| Compound | Space group | Theory | Result |
|---|---|---|---|
| 2H-CuInO2 | P63/mmc | vdW-DF2 | cell volume 123.3 Å³; number of atoms in the cell 8; volume per atom 15.41 Å³ |
| CdAsP | I2₁2₁2₁ | PET-MAD-S 1.6 (machine-learned potential) | cell volume 288.8 Å³; number of formula units Z 4 |
| CuAl | R3 | r²SCAN | cell volume (hexagonal axes, 24 atoms) 319.9 Å³ |
| ScRuPtSn | I4̄m2 | rev-vdW-DF2 | cell volume 137.6 Å³; number of formula units Z 2 |